Computed values

Compound & Symmetry & Theory & Surface energy [J/m²] \\
\hline
KC$_2$O$_2$N$_5$(112) surface & P-1 & r2SCAN & 0.10 \\